First-principles data

Task: estimate the r2SCAN+rVV10 result for potassium barium uranium sulfide (KBaUS4) [I4mm, No. 107].
Answer: quadrupole coupling size (Ba) 34.9 MHz and highest NQR line (Ba) 17.4 MHz

Task: estimate the r2SCAN+rVV10 result for silver cadmium gallium telluride (AgCdGaTe3) [Cm, No. 8].
Answer: quadrupole coupling size (Ga) 18.1 MHz and highest NQR line (Ga) 9.24 MHz

Task: estimate the r2SCAN+U result for Mn2Ta2O7 [C2/m].
Answer: quadrupole coupling size (Ta) 460 MHz and highest NQR line (Ta) 88.1 MHz

Task: estimate the DFT (r2SCAN) result for HfNbNiGe2 [C2/m].
Answer: quadrupole coupling size (Nb) 36.6 MHz, highest NQR line (Nb) 5.86 MHz, field gradient Vzz (Ni) 1.49 ×10²¹ V/m², field gradient's asymmetry (Ni) 0.54, quadrupole coupling size (Ni) 5.84 MHz and highest NQR line (Ni) 3.06 MHz

Q: What does r2SCAN+rVV10 give for B2 Ba2 S6 Sr1 [C2/m, No. 12]?
A: The quadrupole coupling size (Sr) is 40.5 MHz, the highest NQR line (Sr) is 6.62 MHz, the field gradient Vzz (B) is 2.49 ×10²¹ V/m², the field gradient's asymmetry (B) is 0.04, the quadrupole coupling size (B) is 2.44 MHz and the highest NQR line (B) is 1.22 MHz.

Task: estimate the DFT (r2SCAN) result for scandium manganese platinum silicide (Sc2MnPt3Si4) [P-4m2, No. 115].
Answer: quadrupole coupling size (Mn) 11.9 MHz and highest NQR line (Mn) 3.22 MHz

Q: What does DFT (r2SCAN) give for Zr4BiAsP2 [P-6m2]?
A: The quadrupole coupling size (As) is 13.0 MHz, the highest NQR line (As) is 6.52 MHz, the field gradient Vzz (P) is 0.56 ×10²¹ V/m² and the field gradient's asymmetry (P) is 0.00.

Q: What does DFT (r2SCAN) give for Yb2ScSbO6 [P21/c]?
A: The quadrupole coupling size (Sb) is 23.6 MHz and the highest NQR line (Sb) is 6.54 MHz.

Task: estimate the r2SCAN+rVV10 result for intermetallic Sr2InBi4 [I4/mmm, No. 139].
Answer: quadrupole coupling size (In) 96.4 MHz, highest NQR line (In) 16.1 MHz, field gradient Vzz (Bi) -73.1 ×10²¹ V/m², field gradient's asymmetry (Bi) 0.61, quadrupole coupling size (Bi) 746 MHz and highest NQR line (Bi) 120 MHz

Q: What does r2SCAN+U give for GdYb2VO6 [C2/m]?
A: The quadrupole coupling size (V) is 11.5 MHz and the highest NQR line (V) is 2.46 MHz.

Q: What does DFT (r2SCAN) give for gadolinium palladium gold silicide (GdPdAuSi2) [I-4m2, No. 119]?
A: The quadrupole coupling size (Pd) is 15.1 MHz and the highest NQR line (Pd) is 4.54 MHz.

Q: What does DFT (r2SCAN) give for intermetallic LaCuAu3 [Cmcm, No. 63]?
A: The quadrupole coupling size (Cu) is 7.53 MHz and the highest NQR line (Cu) is 3.77 MHz.

Task: estimate the DFT (r2SCAN) result for calcium magnesium aluminum germanide (Ca3MgAl3Ge2) [P-62m, No. 189].
Answer: quadrupole coupling size (Mg) 2.37 MHz, highest NQR line (Mg) 0.710 MHz, field gradient Vzz (Al) -1.12 ×10²¹ V/m², field gradient's asymmetry (Al) 0.31, quadrupole coupling size (Al) 3.97 MHz and highest NQR line (Al) 1.17 MHz

Q: What does r2SCAN+rVV10 give for As1 N1 Sr3 [Imma, No. 74]?
A: The quadrupole coupling size (N) is 0.164 MHz and the highest NQR line (N) is 0.149 MHz.

Task: estimate the DFT (r2SCAN) result for Ba1 O8 P2 Sb1 [P-3, No. 147].
Answer: quadrupole coupling size (Sb) 33.9 MHz, highest NQR line (Sb) 10.2 MHz, field gradient Vzz (P) -2.53 ×10²¹ V/m² and field gradient's asymmetry (P) 0.00

Task: estimate the r2SCAN+U result for CrTiTaO6 [P42nm].
Answer: quadrupole coupling size (Ti) 9.76 MHz, highest NQR line (Ti) 1.95 MHz, field gradient Vzz (Ta) -15.3 ×10²¹ V/m², field gradient's asymmetry (Ta) 0.45, quadrupole coupling size (Ta) 1176 MHz and highest NQR line (Ta) 247 MHz